PBEsol with the coupling to phonons run on cubic Sn6InNa (space group Fm-3m, cubic) finished: Sommerfeld constant γ = 22.88 mJ/(mol K²)
PBEsol with the coupling to phonons run on tetragonal ZnPt2Ge3 (space group P-4m2, tetragonal) finished: Sommerfeld constant γ = 5.90 mJ/(mol K²)
PBEsol with the coupling to phonons run on orthorhombic RhRuCe (space group Imma, orthorhombic) finished: Sommerfeld constant γ = 15.20 mJ/(mol K²)
PBEsol with the coupling to phonons run on hexagonal Hf2SbTe (space group P-6m2, hexagonal) finished: Sommerfeld constant γ = 12.07 mJ/(mol K²)
PBEsol with the coupling to phonons run on NiRhH2 (space group R-3m) finished: Sommerfeld constant γ = 7.34 mJ/(mol K²)
PBEsol with the coupling to phonons run on rock-salt thorium monophosphide finished: Sommerfeld constant γ = 4.34 mJ/(mol K²)
PBEsol with the coupling to phonons run on tetragonal CuBa2S2Br2 (space group I4/mmm, tetragonal) finished: Sommerfeld constant γ = 3.60 mJ/(mol K²)
PBEsol with the coupling to phonons run on fluorite-type scandium(II) hydride finished: Sommerfeld constant γ = 2.05 mJ/(mol K²)
PBEsol with the coupling to phonons run on orthorhombic Sn2RhY (space group Cmcm, orthorhombic) finished: Sommerfeld constant γ = 5.70 mJ/(mol K²)
PBEsol with the coupling to phonons run on orthorhombic AgSeS (space group Pmn21, orthorhombic) finished: Sommerfeld constant γ = 4.77 mJ/(mol K²)
PBEsol with the coupling to phonons run on PdSbTe (space group P213) finished: Sommerfeld constant γ = 4.00 mJ/(mol K²)
PBEsol with the coupling to phonons run on PrMg2PdSn (space group I4/mmm) finished: Sommerfeld constant γ = 7.24 mJ/(mol K²)
PBEsol with the coupling to phonons run on cubic MoTa2Zr (space group Fm-3m, cubic) finished: Sommerfeld constant γ = 29.63 mJ/(mol K²)
PBEsol with the coupling to phonons run on orthorhombic TcRe (space group Pmma, orthorhombic) finished: Sommerfeld constant γ = 7.22 mJ/(mol K²)
PBEsol with the coupling to phonons run on KPb2 (space group Fd-3m) finished: Sommerfeld constant γ = 6.00 mJ/(mol K²)
PBEsol with the coupling to phonons run on tetragonal AuNa2 (space group I4/mcm, tetragonal) finished: Sommerfeld constant γ = 2.57 mJ/(mol K²)